compound; symmetry; functional; constant-volume specific heat capacity at 298 K [J/g·K]
Cu2SrGeS4; C2; r2SCAN; 0.438
TaRb3S4; Pnma; r2SCAN+rVV10; 0.329